Computed values

With mBEEF, we obtain for orthorhombic Mg$_{3}$HfZr$_{2}$Ni$_{6}$ in Immm, No. 71 a unit cell volume of 352.1 Å³ and a number of formula units Z of 2.
With HSE06, we obtain for orthorhombic Pd$_{2}$CuAl in Fmmm, No. 69 a cell volume of 218.6 Å³ and a number of atoms in the cell of 16.